La3ScSi2 (space group Immm, orthorhombic) by DFT-r2SCAN => magnetization M 0.34 μ_B/atom
Ag2HgSiSTe3 (space group Cm, monoclinic) by rev-vdW-DF2 => bulk modulus K 31 GPa
CsNaLaF5 (space group C2/c) by DFT-r2SCAN => number of electrons in occupied 5p states per Cs atom 5.9, cesium 5p band centre (filled states only, valence band top at zero) -4.44 eV, number of electrons in occupied 5d states per La atom 0.9, lanthanum 5d band centre (filled states only, valence band top at zero) -1.39 eV, number of electrons in occupied 4f states per La atom 0.2, lanthanum 4f band centre (filled states only, valence band top at zero) -0.62 eV
CaHgPb (space group P63/mmc, hexagonal) by DFT-r2SCAN => imaginary part of the interband dielectric function at 0.5 eV 7.8, imaginary part of the interband dielectric function at 0.75 eV 15, imaginary part of the interband dielectric function at 1 eV 56, imaginary part of the interband dielectric function at 1.25 eV 44, imaginary part of the interband dielectric function at 1.5 eV 36, imaginary part of the interband dielectric function at 2 eV 26
In2Te (space group Cmcm, orthorhombic), (100)-plane biaxial strain: +1% by DFT-r2SCAN => frequency of the lowest Γ-point optical mode (negative values denote imaginary frequencies) 19.82 cm^-1
Zn3O(SO4)2 (space group P21/m), Cu on Zn's site, site 2a at 0 0 0 by r2SCAN with HSE06 band edges => E(+/0) - E_VBM 0.90 eV, E_CBM - E(+/0) 4.72 eV, E(0/-) - E_VBM 3.66 eV, E_CBM - E(0/-) 1.96 eV
Mn3B4 (space group Immm, orthorhombic) by SCAN => spin magnetic moment of Mn 2.45 Bohr magnetons; vs measured: ordered moment = 2.92 μB (powder, for Mn, Mn at 2(c) site, neutron diffraction)
Ra2SrWO6 (space group C2/m, monoclinic) by DFT-PBEsol => bulk modulus K 112 GPa
Ba2SiTe2Se2 (space group P21/m, monoclinic), for T = 300 K by r2SCAN+rVV10 => κL,a 0.96 W/(m K), κL along b 1.3 W/(m K), κ_lat (c axis) 1.1 W/(m K)
MnSO3 (manganese sulfite) (space group R-3, rhombohedral) by r2SCAN+U => per-axis rms displacement of Mn atoms from equilibrium at 0 K 0.047 angstrom, per-axis rms displacement of S atoms from equilibrium at 0 K 0.045 angstrom, per-axis rms displacement of O atoms from equilibrium at 0 K 0.062 angstrom
ZrTe (space group I41md), (105) surface by DFT-r2SCAN => surface formation energy 1.12 J/m^2
SrVAsO6 (space group P-31c, trigonal) by DFT-HSE06 => ε_inf 4.13, refractive index 2.03, optical anisotropy Δn 0.386, sub-bandgap reflectance 0.116, αel 13.9 Å³ per formula unit
Ca2HfSnO6 (space group P21/c, monoclinic), electron carriers by HSE06+SOC => 900 K Seebeck coefficient when doped to 1e+18 carriers per cubic centimeter -655 μV/K, 900 K Seebeck coefficient when doped to 1e+19 carriers per cubic centimeter -458 μV/K, 900 K Seebeck coefficient when doped to 1e+20 carriers per cubic centimeter -271 μV/K, 900 K Seebeck coefficient when doped to 1e+21 carriers per cubic centimeter -120 μV/K
C5H5N3O4 (space group P21/c, monoclinic) by r2SCAN+rVV10 shifted to the HSE06 gap => absorption threshold for vertical transitions at α = 1 μm⁻¹ 4.02 eV, theoretical onset–gap separation (E_onset − E_gap) 0.05 eV, absorption threshold for vertical transitions at α = 10 μm⁻¹ 4.06 eV, 589 nm absorption coefficient due to k-conserving transitions 0.00 per μm, ideal solar conversion efficiency of a 0.5 micron thick PV cell without phonon-assisted absorption 0.0 %
La8Sc7VO24 (space group P-1, triclinic) by DFT-HSE06 => atomic volume 13.1 Å^3/atom
Na (space group P63/mmc) by DFT-r2SCAN => E_form 0.00 eV per atom
Hg2ZnSeTe2 (space group P3m1, trigonal), under 4 GPa pressure by vdW-DF => atomic volume 31.5 Å^3/atom
ZnAl10O16 (space group R3m, rhombohedral), interstitial H by r2SCAN with HSE06 band edges (remark: further charges may be stable) => E(+/-) - E_VBM 4.97 eV, E_CBM - E(+/-) 1.43 eV
MgHfAg4 (space group Cmmm, orthorhombic) by DFT-PBEsol => electronic density of states near the Fermi level (within about 0.4 eV) 0.375 states/eV per atom, max. Γ phonon freq. (computed cell) 239.8 cm^-1
ordered Al0.6In0.4As (space group Imm2, orthorhombic) by DFT-HSE06 => frequency of the lowest Γ-point optical mode (negative values denote imaginary frequencies) 53.59 cm^-1
MgGa2SiN4 (space group R-3) by DFT-r2SCAN => crystallographic density Dx 3.16 g/cm^3, cohesive energy (E_coh) 4.61 eV per atom
Ag2Zn2Ga3 (space group C2/m, monoclinic) by DFT-r2SCAN => hyperbolic spectral bandwidth Δ(ħω) 0.00 eV, avg. Im ε_inter for λ from 800 to 2500 nm 63
LaSb2 (lanthanum diantimonide) (space group P4/nmm, tetragonal) by HSEsol => theoretical band gap 0.00 eV; vs measured: LaSb2 (Cmce): band gap = 0 eV (a metal, no gap)
MgCd5Cl12 (space group C2/m, monoclinic) by DFT-HSE06 => theoretical fundamental gap including spin–orbit effects 5.14 eV